First-principles data

| Formula | Symmetry | Method | Remark | Result |
|---|---|---|---|---|
| MoP4 (molybdenum tetraphosphide) | C2/c, #15 | r2SCAN+rVV10 | - | unit cell volume (20 atoms) 323.6 Å³ |
| TiWSi4 | F222, #22 | DFT-PBEsol | - | unit cell volume 324.8 Å³; number of formula units Z 4 |
| ZrRhSb | F-43m | DFT (r2SCAN) | - | cell volume (12 atoms) 250.0 Å³ |
| FePt2Ga | I4/mmm, #139 | DFT-PBEsol | - | unit cell volume (Z = 2) 111.4 Å³ |
| Ag2GeTe3 | Imm2, #44 | DFT (r2SCAN) | - | cell volume 376.7 Å³; number of atoms in the cell 12 |
| beta-ditantalum hydride | - | DFT (r2SCAN) | - | unit cell volume 77.39 Å³; number of formula units Z 2 |
| LiBaBS3 | P21/c, #14 | r2SCAN+rVV10 | - | conventional cell volume 508.6 Å³; number of atoms in the cell 24 |
| In4NP2As | I-42m | DFT-PBEsol | - | unit cell volume (Z = 4) 738.5 Å³; volume per atom 23.08 Å³ |
| Ba2BiInSe5 | Cmc21 | AM05 | - | conventional cell volume 1086 Å³; number of formula units Z 4 |
| NaY2CuO4 | P-3m1, #164 | hybrid DFT (HSE06) | - | volume of the unit cell 116.2 Å³; number of formula units Z 1 |
| Ta2CoAl3 | R-3m, #166 | EAM (force field) | doubtful: it relaxed to a cell whose proportions differ from the given one's by over 8% | unit cell volume (hexagonal axes) 287.6 Å³; number of formula units Z 3; volume per atom 15.98 Å³ |
| SiAs4Se8 | P-4 | r2SCAN+rVV10 | - | unit cell volume (Z = 1) 359.3 Å³ |
| TaWMo4CuIr | Pmm2 | DFT (r2SCAN) | - | unit cell volume (Z = 1) 122.7 Å³ |
| ZrVW | Imma, #74 | PET-MAD-S 1.6 (machine-learned potential) | - | unit cell volume 211.6 Å³; number of formula units Z 4 |
| Sr2Cu2SiGe | P-6m2, #187 | SevenNet-0 (machine-learned potential) | - | unit-cell volume 139.7 Å³; number of formula units Z 1 |
| Ti3NbN4 | Cmmm | DFT-PBEsol | - | unit cell volume (Z = 2) 153.8 Å³ |